Compound, Functional, Remark, Electronic permittivity of the film along the normal
1L WS2 with a Nb2O5(100) overlayer, r²SCAN+rVV10, this method missed its lab check, 5.78